Simulation summary

formula, symmetry, case, functional, remark, result
orthorhombic AgSr4, Fdd2, -, r2SCAN meta-GGA, -, shear modulus 6.3 GPa; elastic modulus (E) 16.5 GPa; lateral contraction ratio ν 0.31; calculated density 3.07 g cm⁻³; bulk modulus −V(∂P/∂V) 14.7 GPa; universal anisotropy index A^U 0.52
cubic Al3Zr, -, -, r2SCAN meta-GGA, -, energy liberated by reaction with solid Al 0.00 eV per Al atom; relative mass increase Δm/m_0 for the first Al uptake step 0.0 %
orthorhombic CrTi3B4, Pmmm, -, r2SCAN meta-GGA, -, d(log moment)/d(log volume) 2.65; bulk modulus −V(∂P/∂V) 214 GPa
orthorhombic BaSeF, Cmce, -, r2SCAN+rVV10, -, heat of formation -2.92 eV atom⁻¹
tetragonal Ir2RuYB, P4/mmm, -, r2SCAN meta-GGA, -, elastic stiffness constant C11 483 GPa; elastic stiffness constant C12 112 GPa; elastic stiffness constant C13 110 GPa; elastic stiffness constant C33 437 GPa; elastic stiffness constant C44 113 GPa; elastic stiffness constant C66 109 GPa
orthorhombic OsZrSi, Pnma, -, HSE06 + spin-orbit coupling, -, thermoelectric power of the undoped crystal parallel to the a axis at 300 K -158 uV/K; thermoelectric power of the undoped crystal parallel to the a axis at 600 K -146 uV/K; thermoelectric power of the undoped crystal parallel to the a axis at 900 K -144 uV/K; Seebeck coefficient along b at zero doping and T = 300 K -99 uV/K; Seebeck coefficient along b at zero doping and T = 600 K -35 uV/K; Seebeck coefficient along b at zero doping and T = 900 K 34 uV/K
trigonal Cu3Ir2Sc4, P-3m1, -, r2SCAN meta-GGA, -, lightness (L*) 76; colour parameter a* 2; b* 7; metric chroma C*_ab 7
monoclinic CaCm2Te4, P2/m, -, r2SCAN+rVV10, -, calculated minimum vertical gap between the valence and conduction bands 1.03 eV
monoclinic BiAsO3, Cc, -, HSEsol, -, heat of formation -1.19 eV atom⁻¹
orthorhombic Au4Fr3, Cmcm, -, r2SCAN meta-GGA, -, Au 5d projected DOS at the Fermi level (states/eV per Au atom) 0.033
NaHg2GaCl4, P1, -, r2SCAN+rVV10, -, E_above_hull 102 meV per atom; cohesive energy E_c 2.53 eV atom⁻¹; calculated density 4.75 g cm⁻³; formation energy with SOC -1.145 eV atom⁻¹
Ga2GeTe, I-42d, Ge on Te's site, r2SCAN+rVV10 with HSE06 band edges, further charges may be stable, number of unpaired electrons in the -1 charge state 1; number of unpaired electrons in the -2 charge state 0.00